formula & symmetry & functional & result \\
\hline
Y$_{2}$ScInN$_{4}$ & I-4m2 & DFT (r2SCAN) & cell volume V 215.0 Å³; number of formula units Z 2; volume per atom 13.44 Å³ \\
orthorhombic silver metaniobate & Pbcm & LAK & cell volume V 511.2 Å³; number of formula units Z 8 \\
Li$_{8}$Se$_{3}$SO$_{16}$ & P1 & DFT-PBEsol & cell volume V (Z = 1) 356.2 Å³; volume per atom 12.72 Å³ \\
diamond cubic elemental silicon & Fd-3m & PET-OMAD-S (machine-learned potential) & cell volume V 160.4 Å³; number of atoms in the cell 8 \\
MgHfPd$_{2}$ & Fm-3m & DFT (r2SCAN) & cell volume V (16 atoms) 271.7 Å³ \\
dipotassium trisulfide & Cmc2$_{1}$ & PET-MAD-S 1.6 (machine-learned potential) & cell volume V 544.8 Å³; number of atoms in the cell 20 \\
ordered Hf$_{0.25}$Zr$_{0.75}$O$_{2}$ & P-42m & SevenNet-l3i5 (machine-learned potential) & cell volume V (12 atoms) 139.5 Å³; volume per atom 11.62 Å³ \\
wurtzite aluminium nitride & P6$_{3}$mc & DFT (r2SCAN) & cell volume V 41.61 Å³; number of formula units Z 2; volume per atom 10.40 Å³ \\